r2SCAN+rVV10 run on Hf-La-Si-O-N glass (cation ratio Hf:La:Si = 76:16:8, N/(N+O) = 0.44) (remark: a learned potential made the glass) finished: density = 8.64 g/cm³
r2SCAN+rVV10 run on Cs4Au2BiSb (Amm2, no. 38) finished: mean on site force constant (Cs) = 23 N/m, mean on site force constant (Au) = 71 N/m, mean on site force constant (Bi) = 86 N/m, mean on site force constant (Sb) = 92 N/m
hybrid DFT (HSE06) run on monoclinic ZrO2 (P21/c, no. 14), Ca substitutional on Zr complexed with a Nb substitutional on Zr (remark: the host may rearrange around Ca_Zr(0)) finished: binding energy (positive if they attract) (between neutral defects) = 2.56 eV
r2SCAN+rVV10 run on C4H12AgCsN2O8S4 (C2/c, no. 15) finished: formation energy = -0.62 eV per atom
DFT (r2SCAN) run on ordered RhSb0.5As0.5 (Pmn21, no. 31) (remark: metallic, and in good metals electrons carry most of the heat) finished: bulk over shear modulus = 2.62, longitudinal sound speed = 4.95 km/s, transverse sound speed = 2.49 km/s, mean sound speed = 2.80 km/s, Debye temperature = 323 K, minimum lattice thermal conductivity = 0.83 W/(m K)
r2SCAN+rVV10 run on orthorhombic ScAlN2(110) [wurtzite (10-10)] covered by cubic aluminum arsenide (110) finished: work of separation = 1.26 J/m², shortest distance across = 1.88 Å, interface dipole = 2.02 eV
DFT (r2SCAN) run on K2P2S6 (Immm) finished: formation energy = -0.79 eV per atom
DFT (PBEsol) run on V6MoFe (Cmmm) finished: density of states within about 0.2 eV of the Fermi level = 1.065 states/eV per atom, energy relative to the P4/mmm structure = -2.23 meV/atom
r2SCAN+rVV10 with HSE06 band edges run on orthorhombic tungsten ditelluride (001) contact on tetragonal copper gallium telluride (103) (remark: this method failed a lab check: a barrier's change between two metals on one substrate) finished: electron barrier = 0.99 eV, hole barrier = 0.21 eV
DFT (r2SCAN) run on BaCePt2As2 (P-3m1, no. 164) finished: calculated band gap = 0.00 eV
DFT (r2SCAN) run on Na6P4O10·4H2O (P-1, no. 2) finished: distance to the next valence band = 1.11 eV
hybrid DFT (HSE06) run on BaSr4Ca8 (C2/m) finished: density of states within about 0.4 eV of the Fermi level = 0.966 states/eV per atom
DFT (r2SCAN) run on Ni3Se8 (R-3, no. 148) (remark: metallic, and in good metals electrons carry most of the heat) finished: bulk over shear modulus = 1.54, longitudinal sound speed = 4.30 km/s, transverse sound speed = 2.54 km/s, mean sound speed = 2.81 km/s, Debye temperature = 312 K, minimum lattice thermal conductivity = 0.72 W/(m K)
DFT-LDA run on Ge (P63/mmc) finished: density of states within about 0.2 eV of the Fermi level = 0.441 states/eV per atom, mean Fermi velocity = 12.68 10⁵ m/s
DFT (r2SCAN) run on Mg2Ni3Cu (R-3m) finished: states at the Fermi level = 0.71 per eV per atom
DFT (r2SCAN) run on ZnSiN2 (I-42d) (remark: signs depend on the cell's orientation) finished: second-harmonic coefficient (d14) = 3.10 pm/V